compound	symmetry	functional	distance to the next valence band [eV]
Ho2NdK3Te6	#12	r2SCAN+rVV10	0.00
raspite-type lead(II) tungstate	-	r²SCAN	0.41
SbAsO4	#15	r²SCAN	0.07
NdSrCsBr6	#163	r2SCAN+rVV10	0.00
C10H10N4	#2	r2SCAN+rVV10	0.10
CaB2S4	#60	r²SCAN	0.00
InTl2RbCl4	#10	r2SCAN+rVV10	1.38
calcium metavanadate	#12	r²SCAN	0.04
zinc molybdate	#12	r²SCAN	0.00
Nb5KO13	#57	r²SCAN	0.00
PaThSbN2	#107	r²SCAN	0.00
Na3In2P3O12	#15	r²SCAN	0.00
AcNaFr2Br6	#225	r2SCAN+rVV10	0.00
C5H5N9	#2	r2SCAN+rVV10	0.00
LiAg2PS4	I-4	r²SCAN	0.58
PdCa2O3	#71	r²SCAN	0.35